{"formula": "rhombohedral BaV(BO₃)₂", "sg": "R3̄", "xc": "r2SCAN+U", "bulk modulus K [GPa]": 107}
{"formula": "tetragonal Fe₄Ir₁₅Pd", "sg": "P4/mmm", "xc": "r²SCAN", "enthalpy of formation [eV per atom]": -0.04}
{"formula": "orthorhombic Na₂GeO₃", "sg": "Cmc2₁", "xc": "r2SCAN shifted to the HSE06 gap", "E_onset (direct absorption, α = 1/μm) [eV]": 5.18, "calculated blueshift of the absorption onset from the bandgap [eV]": 0.26, "E_onset (direct absorption, α = 10/μm) [eV]": 5.91, "direct optical absorption coefficient α at λ = 589 nm [per μm]": 0.00, "photovoltaic efficiency limit of a 0.5 μm film from direct optical transitions [%]": 0.0}
{"formula": "α-quartz SiO₂", "sg": "P3₂21", "case": "(N_O–Cuᵢ) defect complex", "xc": "HSE", "(2+/+) charge transition level above the VBM [eV]": 0.69, "(2+/+) charge transition level below the CBM [eV]": 7.09, "(+/0) charge transition level above the VBM [eV]": 2.91, "(+/0) charge transition level below the CBM [eV]": 4.88}
{"formula": "monoclinic Tl₂BaTcBr₈", "sg": "P2/m", "xc": "r2SCAN+rVV10", "NN Tc–Br separation [angstrom]": 2.47, "NN Tl–Br separation [angstrom]": 3.17, "NN Ba–Br separation [angstrom]": 3.24}
{"formula": "monoclinic SiTe₂", "sg": "P2₁/c", "xc": "r2SCAN+rVV10 and r2SCAN", "Frohlich constant for electrons": 0.244, "binding energy of the electron polaron [meV]": 7.8, "electron polaron effective mass [m_0]": 0.46, "hole Fröhlich parameter αh": 0.263, "hole polaron binding energy [meV]": 8.5, "polaron-renormalised hole mass [m_0]": 0.52}
{"formula": "Rb3Pu2TiSe6", "sg": "C2/m", "xc": "r2SCAN+rVV10", "n(Rb 4p) per atom summed over filled states": 6.0, "centroid of the occupied Rb 4p PDOS (E_VBM = 0) [eV]": -11.88, "n(Pu 6d) per atom summed over filled states": 2.0, "n(Pu 5f) per atom summed over filled states": 5.3, "centroid of the occupied Pu 5f PDOS (E_VBM = 0) [eV]": -0.95, "n(Ti 3d) per atom summed over filled states": 2.6}
{"formula": "tetragonal ordered In₀.₂₅Ga₀.₂₅Al₀.₅P", "sg": "I4̄", "case": "Si_Al defect (site 2 of 2), substitution level 1/10", "xc": "r²SCAN", "lattice constant a [angstrom]": 5.572, "c-axis lattice parameter [angstrom]": 11.09, "⟨dNN⟩ (dopant site, 4-fold coordination) [angstrom]": 2.296, "lattice volume change on a per-atom basis [%]": -0.546}
{"formula": "I-42d MgSiAs2(100) on I-42d MgGeP2(100), fit 2", "xc": "r2SCAN+rVV10 with dielectric-dependent hybrid r2SCAN band edges", "remark": "not checked against measurements", "valence band offset (film relative to the substrate) [eV]": 0.30, "conduction band offset (film relative to the substrate) [eV]": 0.01}
{"formula": "orthorhombic Ca₂LaRu", "sg": "Cmcm", "xc": "r2SCAN+rVV10", "interband ε2 at 0.5 eV": 34, "interband ε2 at 0.75 eV": 28, "interband ε2 at 1 eV": 26, "interband ε2 at 1.25 eV": 27, "interband ε2 at 1.5 eV": 25, "interband ε2 at 2 eV": 16}
{"formula": "orthorhombic Fe₂ZrS₇", "sg": "Pmn2₁", "xc": "r2SCAN+rVV10", "calculated direct band gap [eV]": 0.49}
{"formula": "monoclinic MnVCo₆Si₄", "sg": "C2/m", "case": "using the MnVCo₆Ga₄ cell parameters", "xc": "GGA-PBEsol", "DOS near EF (about ±0.4 eV) [states/eV per atom]": 0.738, "spin polarisation near the Fermi level [%]": 3.63, "maximum local spin moment [μB]": 3.177}
{"formula": "orthorhombic Sr₇GeN₆", "sg": "Pbcn", "case": "(112) surface plane, terminated by 2 Sr (out of Sr₃N) over SrN (out of Sr₃N) and Sr", "xc": "r²SCAN", "occupied surface-state level above the bulk VBM [eV]": 0.18, "unoccupied surface-state position below the conduction band edge [eV]": 1.18, "mean in-plane tensile surface stress [N/m]": 1.2}
{"formula": "KBO2", "sg": "C2/m", "xc": "GGA-PBEsol", "static k value": 8.1}
{"formula": "NASICON-type AgTi₂(PO₄)₃", "xc": "r²SCAN", "EFG tensor eigenvalue Vzz for P [×10²¹ V/m²]": 0.75, "(Vxx − Vyy)/Vzz at the P site": 0.23}
{"formula": "Hg5S2Se3", "sg": "Imm2", "xc": "PET-MAD-S 1.6 (machine-learned potential)", "lowest zone-center optical phonon frequency (negative if imaginary) [cm^-1]": 20.19}
{"formula": "tetragonal MgTaRh₂", "sg": "P4/mmm", "xc": "PBEsol+DMFT", "largest lasting magnetic moment of any d shell in the paramagnetic regime [μB]": 0.078, "largest unscreened (instantaneous) d-shell local moment [μB]": 1.165, "quasiparticle mass enhancement factor m*/mb": 1.070}
{"formula": "orthorhombic Sr₂Al₂O₅", "sg": "Ima2", "xc": "GW (G0W0 from r2SCAN)", "calculated band-gap energy [eV]": 5.55}
{"formula": "orthorhombic CsKAgSb", "sg": "Ama2", "xc": "PET-OMat-S (machine-learned potential)", "bulk modulus K [GPa]": 14}
{"formula": "Os2Ga5Si", "sg": "C2/m", "case": "no spin", "xc": "r²SCAN", "volume [Å³ per atom]": 17.7}
{"formula": "Cr3Si-type Mo₃Si", "case": "neutral Va_Mo defect, Mo-rich conditions", "xc": "r²SCAN", "unrelaxed formation energy E_f [eV]": 2.80, "change in total magnetic moment [μB]": 0.0}
{"formula": "monoclinic Sc₆SnSe₃S₂", "sg": "C2/m", "xc": "HSE", "calculated band-gap energy [eV]": 0.00}
{"formula": "cubic La₃NdO₆", "sg": "Ia3̄", "case": "Va_O defect", "xc": "the study of a defect in HSE06 (with r2SCAN's lattice and size correction)", "remark": "4f levels left out", "donor ionisation energy EC − ED calculated with HSE06 [eV]": 0.67, "ΔE between deepest V_anion level and nearest band edge (HSE06) [eV]": 1.76}
{"formula": "Y4Ir3Au", "sg": "P4/mmm", "xc": "r²SCAN", "density of states at the Fermi level with spin-orbit coupling [per eV per atom]": 0.33}